Calculated properties

Crystal  Symmetry  Method  Result
AlAsIn3P3  Pm, No. 6  r²SCAN  wavenumber of the lowest-lying optical phonon at the Brillouin zone centre (negative if imaginary) 48.83 cm-1; isotropically averaged linear thermal expansion coefficient (TEC) at 300 K 4.754 ppm/K; Grüneisen parameter at 300 K 0.671; constant-pressure heat capacity at 300 K 179.92 J/(mol K); S(298.15 K) 241.44 J/(mol K)
Be2InSbN4  Pmn21  r2SCAN, harmonic, at constant volume  Cv (r2SCAN, harmonic, T = 298 K) 131.2 J/(mol K)
Hf2Mn3Si4  P21/c, No. 14  r²SCAN  energy above the hull (EAH) 11 meV per atom; crystal binding energy relative to isolated atoms 5.15 eV/atom; electronic density of states at the Fermi level N(EF) 0.47 per eV per atom; bare electronic specific heat coefficient γ 9.90 mJ/(mol K²); ρ 8.10 g/cm3; heat of formation with spin-orbit effects included -0.583 eV/atom
Cr2GaMnN  Pmm2, No. 25  r²SCAN  energy above the hull (EAH) 73 meV per atom; crystal binding energy relative to isolated atoms 3.93 eV/atom; electronic density of states at the Fermi level N(EF) 0.57 per eV per atom; bare electronic specific heat coefficient γ 6.75 mJ/(mol K²); ρ 6.43 g/cm3